DFT results

According to r2SCAN, HfTi3O8 [Cm] has a minimum first-shell coordination distance d_min of Hf of 1.993 Å and a maximum first-shell bond length around hafnium of 2.131 Å.